DFT results

We ran r2SCAN meta-GGA on monoclinic V₂Ni₆Rh [C2/m, #12] and found that its plasma frequency ωp is 2.84 eV, its rms band velocity at the Fermi level is 1.89 ×10⁵ m/s, its ρ·λ is 12.8 ×10⁻¹⁶ Ω m², its lowest plasma frequency ωp is 2.58 eV, its maximum plasma energy ħω_p is 3.20 eV and its resistivity × MFP along the best axis is 10.0 ×10⁻¹⁶ Ω m².
When Ge2Nb2O7 [P21] is calculated with HSE06 hybrid DFT, the calculated Eg^dir is 2.72 eV and the calculated band gap with SOC is 2.70 eV.
We ran DFT (PBEsol) on rhombohedral K₂TlAsF₆ [R3, #146] and found that its mean atomic volume is 18.8 Å^3/atom.
We ran r2SCAN meta-GGA on Sc5PtIn4 [P4/mmm] and found that its imaginary dielectric function ε2 (interband only) at 3 eV is 12 and its imaginary dielectric function ε2 (interband only) at 5 eV is 11.